{"formula": "perovskite LuGaO3(121) surface", "xc": "r²SCAN", "surface ionization potential (IP) [eV]": 6.57}
{"formula": "ScIn3Ti2Se10(001) surface", "sg": "C2/m", "xc": "r2SCAN+rVV10", "surface ionization potential (IP) [eV]": 5.28}
{"formula": "YAgSe2(001) surface", "sg": "P212121", "case": "Se termination above YAg, Se and Se, from the bulk band edges", "xc": "r²SCAN", "surface ionization potential (IP) [eV]": 6.01}
{"formula": "lithium zirconium nitride(0001) surface", "sg": "P-3m1", "xc": "r2SCAN+rVV10", "surface ionization potential (IP) [eV]": 2.49}